DFT-r2SCAN gives ZrTiCo2 (space group Fm-3m) a unit cell volume of 239.8 Å³ and a number of atoms in the cell of 16.
DFT (LDA) predicts that half-Heusler hafnium nickel stannide has a unit cell volume of 215.5 Å³, a number of atoms in the cell of 12 and a volume per atom of 17.96 Å³.
HSE06+D3 gives In2Se3 (space group C2) a volume of the unit cell of 247.3 Å³ and a number of formula units Z of 2.
MACE-MPA-0 (machine-learned potential) gives the Nb-Cu compound NbCu5 (space group Cmmm, #65) a volume of the conventional unit cell of 157.4 Å³, a number of formula units Z of 2 and a volume per atom of 13.12 Å³.
BEEF-vdW predicts that the Y-Ta-Al compound YTaAl4 (space group F-43m, #216) has a cell volume V (Z = 4) of 427.4 Å³.
MACE-MPA-0 (machine-learned potential) predicts that Cs4RuO4 (space group I4/m) (remark: not the ground state) has a conventional cell volume (18 atoms) of 455.9 Å³.
DFT-r2SCAN predicts that ZrSi2O6 (space group C2/c, #15) has a volume of the unit cell of 462.3 Å³ and a number of formula units Z of 4.
DFT-r2SCAN gives the potassium silver thallium iodide K2AgTlI4 (space group P2/m, #10) a unit cell volume (8 atoms) of 323.7 Å³ and a volume per atom of 40.46 Å³.